Computed values

crystal, space group, functional, remark, result
InGaSb2, Cm, DFT (PBE), -, cell volume V 531.2 Å³; number of atoms in the cell 16
Gd-Nb-Pd-Cu compound GdNb2Pd8Cu, I4/mmm, PBE+U, -, cell volume V (Z = 2) 391.0 Å³
Ca-Zn-Al compound CaZn2Al2, I4/mmm, r2SCAN+rVV10, -, cell volume V 188.4 Å³; number of atoms in the cell 10
V4GeSn3, P-43m, HSE06 hybrid DFT, not the ground state, cell volume V 241.3 Å³; number of formula units Z 1; volume per atom 30.17 Å³